Computed values

crystal & space group & theory & remark & B/G & compressional wave velocity [km s⁻¹] & speed of sound (transverse waves) [km s⁻¹] & Debye-averaged speed of sound [km s⁻¹] & T_Debye [K] & theoretical minimum κ_L [W/m·K] \\
\hline
Bi2 Ir1 & P2₁/c, #14 & r²SCAN+rVV10 & metallic, and in good metals electrons carry most of the heat & 1.86 & 3.68 & 2.06 & 2.30 & 235 & 0.51 \\
C₈H₃₄Co₄N₄O₁₈P₆ & P1̄, #2 & r²SCAN+rVV10 & - & 2.26 & 3.86 & 2.04 & 2.28 & 320 & 0.98 \\
Y4RuBi & C2/c & r2SCAN meta-GGA & metallic, and in good metals electrons carry most of the heat & 2.94 & 3.29 & 1.59 & 1.79 & 174 & 0.38 \\
C12H12N2Te2 & P-1 & r²SCAN+rVV10 & - & 1.89 & 2.82 & 1.57 & 1.75 & 232 & 0.66 \\
TiFePd4 & Cmmm & r2SCAN meta-GGA & metallic, and in good metals electrons carry most of the heat & 2.69 & 5.06 & 2.52 & 2.83 & 345 & 0.94 \\
Cs2 F5 Ni1 & P4/mmm, #123 & r²SCAN+U & - & 1.73 & 3.34 & 1.90 & 2.12 & 229 & 0.52 \\
Mg1 Sb2 Y1 & P4/nmm, #129 & r²SCAN+rVV10 & - & 1.73 & 4.26 & 2.43 & 2.70 & 273 & 0.58 \\
AuGa & Pnma & r2SCAN meta-GGA & metallic, and in good metals electrons carry most of the heat & 3.64 & 3.32 & 1.49 & 1.68 & 191 & 0.51 \\